DFT results

Crystal  Symmetry  Method  Lowest optical phonon at the zone centre (negative if imaginary) [cm⁻¹]
C3Ta2V  No. 123  PBEsol  83.24